Simulation summary

| Formula | Symmetry | System | Theory | Result |
|---|---|---|---|---|
| cubic V-Pt compound VPt3 | Pm-3m | - | MEAM (force field) | lowest optical phonon at the zone centre (negative if imaginary) 124.7 cm⁻¹ |
| PbH3BrClF | Pnma | at 2 GPa | rVV10 | calculated band gap 2.01 eV |
| chalcopyrite Ga2AsP | I-42d | interstitial H | r2SCAN with HSE06 band edges | zero phonon line (electron capture at charge 0) 1.43 eV; relaxation energy (electron capture at charge 0) 1.54 eV |
| Ni6CoSi7 | P4/mmm | -1.5% biaxial strain in the (100) plane, other dimensions held | DFT (PBEsol) | density of states within about 0.4 eV of the Fermi level 0.353 states/eV per atom; energy relative to the unstrained cell 6.801 meV/atom; mean in-plane stress, positive in tension -6.742 GPa |
| B2 RuV | - | - | DFT (r2SCAN) | mean on site force constant (V) 134 N/m; mean on site force constant (Ru) 129 N/m |
| triclinic Ni-Pt compound Ni2Pt | P-1 | - | DFT (r2SCAN) | mean Bader charge (Ni) 0.25 e; mean Bader charge (Pt) -0.50 e |
| orthorhombic Rh-Cu-Au-Zn compound RhCuAuZn | Pmmm | - | DFT (r2SCAN) | field gradient Vzz (Zn) 3.20 ×10²¹ V/m²; field gradient's asymmetry (Zn) 0.21; quadrupole coupling size (Zn) 9.43 MHz; highest NQR line (Zn) 2.80 MHz |
| rhombohedral Ba2LaTaO6 (barium lanthanum tantalum oxide) | R-3 | - | RS-DDH | calculated widest gap near the Fermi level 5.777 eV; calculated gap between filled and empty levels 5.777 eV |
| fcc Rh | - | germanium–vacancy pair moving on the rhodium sublattice | DFT (r2SCAN) | migration barrier (in all three dimensions) 1.48 eV; top of the highest hop in which the guest moves 0.45 eV; activation energy of diffusion 3.09 eV; vacancy formation energy 1.81 eV; solute-vacancy binding energy (positive if they attract) 0.20 eV |
| orthorhombic CuAlGaO4 (copper aluminum gallium oxide) | Imma | - | r2SCAN+D3(BJ)-ATM | magnetic moment 0.14 μB per atom |
| ScRhSi3 | Cmmm | (100) surface, 7.8 Å film | r2SCAN+rVV10 | density of states within about 0.2 eV of the Fermi level 0.457 states/eV per atom |
| LaCu2Ga | P63/mmc | - | DFT (r2SCAN) | magnetic moment 0.06 μB per atom |
| tetragonal CdZnSnSe4 (cadmium zinc tin selenide) | I-4 | -1% equibiaxial strain in (001) | mBEEF | energy relative to the unstrained cell 1.150 meV/atom; mean in-plane stress, positive in tension -0.545 GPa |
| rhombohedral ordered Hg0.75Cd0.25SnB2O6 | R-3 | - | r2SCAN+rVV10 | magnetic moment 0.00 μB per atom |
| ScTa2Ru | Immm | - | DFT (r2SCAN) | plasma frequency 4.71 eV; rms Fermi velocity 4.60 ×10⁵ m/s; resistivity times mean free path 10.9 ×10⁻¹⁶ Ω m²; lowest plasma frequency 3.63 eV; highest plasma frequency 5.49 eV; resistivity times mean free path along best axis 7.86 ×10⁻¹⁶ Ω m² |
| monoclinic ordered CdSiSb1.5As0.5 | C2 | - | DFT (PBEsol) | bulk modulus 55 GPa |
| Mg2Ag2Zn15 | R-3m | - | DFT (r2SCAN) | interband ε2 (3 eV) 11; interband ε2 (5 eV) 2.4 |
| triclinic NbYON2 | P1 | - | hybrid DFT (HSE06) | calculated least direct gap 2.66 eV; calculated band gap with spin-orbit coupling 2.32 eV |
| tetragonal Mn-Ir-Al compound MnIr4Al5 | P4/mmm | - | DFT (r2SCAN) | sizes of spin moments (with spin-orbit coupling, Mn) 3.03 μB |
| hexagonal Ca-Pt-In compound Ca3PtIn5 | P-62m | - | DFT (r2SCAN) | elastic constant (C11) 90.5 GPa; elastic constant (C12) 28.2 GPa; elastic constant (C13) 43.3 GPa; elastic constant (C33) 59.7 GPa; elastic constant (C44) 49.7 GPa |
| trigonal K3HgNi2F9 (potassium mercury nickel fluoride) | P-3m1 | - | r2SCAN+U shifted to the HSE06 gap | refractive index at long wavelengths 1.54; electronic permittivity 2.38; refractive index at 589 nm 1.56; birefringence at long wavelengths 0.010; birefringence at 589 nm 0.010; Abbe number 47 |
| trigonal GaRbSiO4 | P31c | - | DFT (r2SCAN) | energy above hull 6 meV/atom; cohesive energy 5.35 eV/atom; density 3.79 g/cm³ |
| Ca4Te2SeS | P2/m | at 600 K | r2SCAN+rVV10 | frequency below which heat is carried in 100 nm grains (50%) 61 cm-1; frequency below which heat is carried in 100 nm grains (90%) 129 cm-1 |
| rhombohedral Ti-Pd-Pt compound Ti2Pd3Pt3 | R-3m | superlattice period 1 + 1 | PET-OMAD-S (machine-learned potential) | bulk modulus 212 GPa |